Calculated properties

crystal; space group; functional; result
ReK2I6; P21/c, no. 14; DFT-PBE; "unit cell volume 765.2 Å³; number of atoms in the cell 18; volume per atom 42.51 Å³"
Pu2SOCl2; P-4m2; SevenNet-l3i5 (machine-learned potential); unit cell volume (6 atoms) 123.7 Å³
Ga3AlLi2Sc4; Amm2, no. 38; HSE12s; "unit cell volume 392.7 Å³; number of atoms in the cell 20; volume per atom 19.64 Å³"
Sn3Ge3SeS2Te3; Cm, no. 8; DFT (r2SCAN); "unit cell volume (Z = 2) 660.8 Å³; volume per atom 27.53 Å³"
In2La4Ca2SO; I4/mmm, no. 139; MACE-MPA-0 (machine-learned potential); unit cell volume (20 atoms) 569.1 Å³
perovskite SnCdO3; -; DFT-PBEsol; "unit cell volume (Z = 4) 244.0 Å³; volume per atom 12.20 Å³"
MgB2; Cmmm; DFT-PBE; "unit cell volume 57.61 Å³; number of atoms in the cell 6"
KMnN2; Pnma; DFT (r2SCAN); "unit cell volume 238.4 Å³; number of formula units Z 4"
CuAg9; C2/m, no. 12; EAM (force field); "unit cell volume 331.7 Å³; number of formula units Z 2"
Nb2WRh3Al6; Cmmm; hybrid DFT (HSE06); unit cell volume (24 atoms) 349.0 Å³
Y2MnRh2; Immm; DFT (r2SCAN); "unit cell volume 203.2 Å³; number of atoms in the cell 10; volume per atom 20.32 Å³"
Al3In2P3S3; Pmm2, no. 25; DFT-PBEsol; "unit cell volume (11 atoms) 252.3 Å³; volume per atom 22.93 Å³"
NbLaO3; P21, no. 4; DFT (r2SCAN); unit cell volume (20 atoms) 282.4 Å³
Fe2CoBa3O9; P63mc, no. 186; DFT (r2SCAN); "unit cell volume (30 atoms) 375.9 Å³; volume per atom 12.53 Å³"
Ti3ScY2Ba3N9; C2/c, no. 15; HSEsol; "unit cell volume 1068 Å³; number of formula units Z 4"
InSc2YP; P4/mmm, no. 123; rev-vdW-DF2; "unit cell volume (Z = 1) 124.2 Å³; volume per atom 24.85 Å³"
Ti2VSi3; Amm2; PET-MAD-S 1.6 (machine-learned potential); unit cell volume (12 atoms) 166.4 Å³
C28H14Cl2N4; P-1, no. 2; rev-vdW-DF2; unit cell volume (Z = 1) 517.8 Å³
MgCoF4; Cmmm; CHGNet 0.3.0 (machine-learned potential); "unit cell volume 141.3 Å³; number of formula units Z 2; volume per atom 11.78 Å³"
V2TiSi; Ama2, no. 40; DFT (r2SCAN); unit cell volume (16 atoms) 220.6 Å³
Ir4La2GeSi3; P-4m2, no. 115; DFT-PBEsol; "unit cell volume 175.7 Å³; number of formula units Z 1"
Al2PSb; R3m, no. 160; DFT-PBEsol; "unit cell volume (hexagonal axes) 294.9 Å³; number of atoms in the cell 12"
RhMgN; P42/mmc, no. 131; AM05; "unit cell volume 78.70 Å³; number of atoms in the cell 6; volume per atom 13.12 Å³"
Ca3CdO4; Pmmm; PET-OMAD-S+D3(BJ) (machine-learned potential); unit cell volume (Z = 1) 103.8 Å³
CuRhIr2; P4mm, no. 99; WC; "unit cell volume 53.84 Å³; number of atoms in the cell 4; volume per atom 13.46 Å³"
SnCo2Mg; P4/mmm, no. 123; N12-SX; unit cell volume (Z = 1) 54.85 Å³
Sn2LaGe2; P-3m1, no. 164; optB88-vdW; unit cell volume (5 atoms) 137.7 Å³
SrZr4N6; P2/m; r2SCANh; "unit cell volume (Z = 1) 161.8 Å³; volume per atom 14.71 Å³"
TiZrSrBaO6; Pmm2, no. 25; DFT-PBEsol; "unit cell volume 134.5 Å³; number of formula units Z 1; volume per atom 13.45 Å³"
RbBaFeO3; Cmce; PBE+U; "unit cell volume 917.3 Å³; number of formula units Z 8"
CdMgGe2As4; P1, no. 1; SevenNet-l3i5+D3(BJ) (machine-learned potential); unit cell volume (24 atoms) 598.1 Å³
InNi4Ti5; P4/m, no. 83; DFT (r2SCAN); unit cell volume (10 atoms) 145.3 Å³